C$_{10}$H$_9$N$_3$ (#2); r2SCAN+D3(BJ); cell volume V 428.4 Å³; number of formula units Z 2
SnGe2SiO8 (C2); DFT (PBEsol); cell volume V 366.9 Å³; number of formula units Z 2